Computed values

compound	symmetry	method	real part of the relative permittivity at 633 nm	imaginary part of the dielectric function at 633 nm
ZnPt4La	Cmmm	r²SCAN	-0.85	22
YLaSb	I4/mmm	r2SCAN+rVV10	3.9	8.2
CuPd4La2As3	P-4m2	r²SCAN	2.4	13
NiAgTe	F-43m	r²SCAN	5.5	5.5